Compound  Space group  Method  Mean atomic volume [Å3/atom]
ScAg2  I4/mmm  DFT (PBE)  19.0